When HfTi2Se4 (hafnium titanium selenide) (C2/m) is calculated with DFT-r2SCAN, the bulk modulus B_0 is 66 GPa.